{"formula": "Rb2Li2HfSe4", "sg": "C222", "xc": "r²SCAN", "low-frequency dielectric constant": 8.7}
{"formula": "Cu2ZrSeS2", "sg": "C2/m", "xc": "r²SCAN", "low-frequency dielectric constant": 14.6}
{"formula": "sternbergite (AgFe2S3)", "xc": "r2SCAN and HSE06", "low-frequency dielectric constant": 10.3}
{"formula": "Li2SnGeSe2S2", "sg": "Cm", "xc": "PBEsol", "low-frequency dielectric constant": 27.0}
{"formula": "Cs2PdH6", "sg": "Fm-3m", "xc": "r²SCAN", "low-frequency dielectric constant": 5.5}
{"formula": "Pb3GeO5", "sg": "P21", "xc": "r²SCAN", "low-frequency dielectric constant": 19.1}
{"formula": "LaYO3", "sg": "R3c", "xc": "r²SCAN", "low-frequency dielectric constant": 20.1, "experiment": "LaYO3 (Pnma): static permittivity 29 (film, La2O3 and Y2O3 combined 1:1)"}
{"formula": "Sr2Ca3Bi2O2", "sg": "P-4m2", "xc": "PBEsol", "remark": "doubtful", "low-frequency dielectric constant": 44.0}
{"formula": "BeZn5SSe5", "sg": "Pm", "xc": "PBEsol", "low-frequency dielectric constant": 9.8}
{"formula": "Li2ZnSiS4", "sg": "I-4", "xc": "PBEsol", "low-frequency dielectric constant": 7.5}
{"formula": "Al5As2P3", "sg": "R3m", "case": "+0.75% biaxial strain in the (0001) plane", "xc": "PBEsol", "low-frequency dielectric constant": 11.0}
{"formula": "InO", "sg": "I4/mmm", "xc": "r2SCANh", "low-frequency dielectric constant": 9.6}
{"formula": "Mg2CdHgZnS5", "sg": "Cm", "xc": "PBEsol", "low-frequency dielectric constant": 9.7}
{"formula": "C", "sg": "Fd-3m", "case": "-2.4% uniaxial strain along [111]", "xc": "r2SCAN+D4", "low-frequency dielectric constant": 5.7, "experiment": "unstrained C (diamond, Fd-3m): static permittivity 5.5 (298 K)"}
{"formula": "CaCu3O4", "sg": "Cmmm", "xc": "r2SCAN and HSE06", "low-frequency dielectric constant": 10.5}
{"formula": "BeZn3Te4", "sg": "P-43m", "xc": "PBEsol", "low-frequency dielectric constant": 10.8}
{"formula": "SbNO", "sg": "Cc", "case": "(001) plane strained biaxially by -0.5%", "xc": "PBEsol", "low-frequency dielectric constant": 8.1}
{"formula": "La2O2(O2)", "sg": "C2/m", "xc": "r²SCAN", "low-frequency dielectric constant": 15.5}
{"formula": "LaSc2LuO6", "sg": "P3m1", "case": "in the LaY2LuO6 lattice", "xc": "r²SCAN", "low-frequency dielectric constant": 37.7}
{"formula": "GaVO4", "sg": "Pnc2", "xc": "r²SCAN", "low-frequency dielectric constant": 26.6}
{"formula": "Rb2SiF6", "sg": "Fm-3m", "xc": "r²SCAN", "low-frequency dielectric constant": 4.7}
{"formula": "SrNi2(PO4)2", "sg": "P-1", "xc": "r2SCAN+U and HSE06", "low-frequency dielectric constant": 8.2}
{"formula": "CuCdVO4", "sg": "Cmcm", "xc": "r²SCAN", "remark": "doubtful: two programs disagree under PBEsol", "low-frequency dielectric constant": 13.3}
{"formula": "Mn4Nb2O9", "sg": "P-3c1", "xc": "B3LYP", "low-frequency dielectric constant": 20.3, "experiment": "static permittivity 16 (at microwave frequency)"}